{"formula": "Ca4AgAu2", "sg": "Cm, no. 8", "xc": "r2SCAN", "DOS(EF) (with SOC) [per eV per atom]": 0.56}
{"formula": "C22H24N4O4Zn", "sg": "P-1, no. 2", "xc": "HSE06", "calculated Eg^dir [eV]": 2.89, "calculated band gap in the presence of spin-orbit coupling [eV]": 2.87}
{"formula": "Pd4Cd3Ag2", "sg": "Immm, no. 71", "xc": "PBEsol", "V/N [Å³ per atom]": 16.4}
{"formula": "Tl2AsHS4", "sg": "P1, no. 1", "xc": "r2SCAN+rVV10", "magnitude of the H quadrupole coupling constant [MHz]": 0.134, "H NQR frequency ν_NQR (highest line) [MHz]": 0.104}